DFT results

When the (11-20) surface of chromium molybdenum fluoride CrMoF6 (space group R-3, no. 148) (F termination above F and F) is calculated with r²SCAN+U, the outer atoms move out from slab middle (F) is -0.14 Å.

We ran r2SCAN meta-GGA on the (10-10) surface of barium scandium tantalum oxide Ba3Sc2TaO9 (space group P-3m1, no. 164) (a half layer of O termination above BaScO, 2 O and BaTaO) and found that its outer atoms move out from slab middle (O) is 0.38 Å.

We ran r2SCAN meta-GGA on the (312) surface of Fe-Ni compound Fe5Ni7 (space group C2/m, no. 12) (Fe5Ni7 termination above Fe5Ni7) and found that its outer atoms move out from slab middle (Fe) is 0.05 Å and its outer atoms move out from slab middle (Ni) is -0.07 Å.

We ran r2SCAN meta-GGA on the (011) surface of rubidium vanadium oxide RbV3O8 (space group P21/m, no. 11) (O termination above O and O) and found that its outer atoms move out from slab middle (O) is 0.06 Å.

When the (11-20) surface of Cu3TaTe3Se (space group R3m) (ending in Te over half a plane of Cu and CuTaTeSe) is calculated with r²SCAN+rVV10, the outer atoms move out from slab middle (Te) is 0.01 Å.

We ran r2SCAN meta-GGA on the (101) surface of hafnium silicide Hf3Si (space group I4/mmm, no. 139) (a half layer of Si termination above Hf) and found that its outer atoms move out from slab middle (Si) is -0.38 Å.

When the (331) surface of K2Te (space group Fm-3m) (ending in K over Te) is calculated with r²SCAN+rVV10, the outer atoms move out from slab middle (K) is -0.01 Å.

When the (001) surface of zirconium ruthenium oxide Zr3RuO (space group Cmcm, no. 63) (a half layer of O termination above Zr) is calculated with r2SCAN meta-GGA, the outer atoms move out from slab middle (O) is -0.22 Å.

When the (011) surface of K2MoOCl5 (potassium pentachlorooxomolybdate(V)) (space group Pnma, no. 62) (KCl termination above Cl and OCl) is calculated with r²SCAN+rVV10, the outer atoms move out from slab middle (Cl) is 0.04 Å and the outer atoms move out from slab middle (K) is -0.35 Å.

When the (100) surface of Li3Ga(BO3)2 (space group P-1) (ending in O over Li2B, O and O) is calculated with r2SCAN meta-GGA, the outer atoms move out from slab middle (O) is -0.32 Å.

We ran r2SCAN meta-GGA on the (001) surface of double perovskite strontium copper tellurate (a half layer of Sr termination above O) and found that its outer atoms move out from slab middle (Sr) is -0.49 Å.

We ran r2SCAN meta-GGA on the (001) surface of SrAu3Al2 (space group Pnma) (ending in Au over Au and 2 Al) and found that its outer atoms move out from slab middle (Au) is -0.27 Å.